First-principles data

When CuSeS3 [P21, #4] is calculated with r2SCAN+rVV10, the volume is 21.0 Å³/atom.